Q: What does r2SCAN give for AlIn2Sc9 (space group P4/mmm, tetragonal)?
A: The Al 3p electron count per atom (filled states) is 2.8 and the E_F-referenced center of mass of the occupied Al 3p partial DOS is -1.83 eV.

Q: What does r2SCAN give for NiRuScZr (space group Pmmm, orthorhombic)?
A: The Sc 3d electron count per atom (filled states) is 1.8, the E_F-referenced center of mass of the occupied Sc 3d partial DOS is -2.32 eV, the Zr 4d electron count per atom (filled states) is 3.0, the E_F-referenced center of mass of the occupied Zr 4d partial DOS is -2.72 eV, the Ni 3d electron count per atom (filled states) is 8.8 and the E_F-referenced center of mass of the occupied Ni 3d partial DOS is -2.17 eV.

Q: What does r2SCAN give for F6InLiSn (space group P-31c, trigonal)?
A: The Sn 5p electron count per atom (filled states) is 0.6, the occupied Sn 5p band centre relative to the VBM is -4.63 eV, the F 2p electron count per atom (filled states) is 5.6 and the occupied F 2p band centre relative to the VBM is -3.95 eV.

Q: What does r2SCAN give for Co3Ga4Mn (space group P4/mmm, tetragonal)?
A: The Ga 4p electron count per atom (filled states) is 2.4 and the E_F-referenced center of mass of the occupied Ga 4p partial DOS is -4.51 eV.

Task: estimate the r2SCAN+rVV10 result for FP3Sr5 (space group P6_3/mcm, hexagonal).
Answer: P 3p electron count per atom (filled states) 4.9, occupied P 3p band centre relative to the VBM -1.83 eV, F 2p electron count per atom (filled states) 5.8 and occupied F 2p band centre relative to the VBM -6.84 eV

Q: What does r2SCAN give for B2LaNiRu (space group I-4m2, tetragonal)?
A: The La 5d electron count per atom (filled states) is 2.0, the E_F-referenced center of mass of the occupied La 5d partial DOS is -2.83 eV, the La 4f electron count per atom (filled states) is 0.2, the E_F-referenced center of mass of the occupied La 4f partial DOS is -2.01 eV, the Ni 3d electron count per atom (filled states) is 8.7 and the E_F-referenced center of mass of the occupied Ni 3d partial DOS is -2.66 eV.

Q: What does r2SCAN give for CuIn3Sn (space group C2/m)?
A: The Cu 3d electron count per atom (filled states) is 9.7, the E_F-referenced center of mass of the occupied Cu 3d partial DOS is -3.48 eV, the In 5s electron count per atom (filled states) is 1.3, the E_F-referenced center of mass of the occupied In 5s partial DOS is -4.90 eV, the In 5p electron count per atom (filled states) is 1.8 and the E_F-referenced center of mass of the occupied In 5p partial DOS is -3.48 eV.

Task: estimate the r2SCAN result for BiCa2Pd6Sb (space group C2/m, monoclinic).
Answer: Pd 4d electron count per atom (filled states) 9.5, E_F-referenced center of mass of the occupied Pd 4d partial DOS -2.80 eV, Bi 6s electron count per atom (filled states) 1.7, E_F-referenced center of mass of the occupied Bi 6s partial DOS -11.63 eV, Bi 6p electron count per atom (filled states) 3.6 and E_F-referenced center of mass of the occupied Bi 6p partial DOS -3.39 eV

Task: estimate the r2SCAN+rVV10 result for KGaBiH (space group P3m1).
Answer: K 3p electron count per atom (filled states) 6.0, occupied K 3p band centre relative to the VBM -14.63 eV, Ga 4s electron count per atom (filled states) 1.1, occupied Ga 4s band centre relative to the VBM -6.77 eV, Ga 4p electron count per atom (filled states) 2.1 and Bi 6s electron count per atom (filled states) 1.6

Q: What does r2SCAN+U give for Li4Co5SnO12 (space group C2/m)?
A: The Co 3d electron count per atom (filled states) is 7.1, the occupied Co 3d band centre relative to the VBM is -2.17 eV, the Sn 5s electron count per atom (filled states) is 0.6, the occupied Sn 5s band centre relative to the VBM is -6.22 eV, the Sn 5p electron count per atom (filled states) is 0.8 and the occupied Sn 5p band centre relative to the VBM is -4.50 eV.

Q: What does r2SCAN give for CrVZr (space group Imma, orthorhombic)?
A: The Zr 4d electron count per atom (filled states) is 3.1, the E_F-referenced center of mass of the occupied Zr 4d partial DOS is -1.36 eV, the V 3d electron count per atom (filled states) is 3.9, the E_F-referenced center of mass of the occupied V 3d partial DOS is -1.18 eV, the Cr 3d electron count per atom (filled states) is 5.1 and the E_F-referenced center of mass of the occupied Cr 3d partial DOS is -1.77 eV.

Task: estimate the r2SCAN+U result for KCo(SO4)2 (space group C2/m).
Answer: K 3p electron count per atom (filled states) 6.0, occupied K 3p band centre relative to the VBM -10.64 eV, Co 3d electron count per atom (filled states) 6.8, occupied Co 3d band centre relative to the VBM -4.70 eV, S 3p electron count per atom (filled states) 1.2 and occupied S 3p band centre relative to the VBM -6.10 eV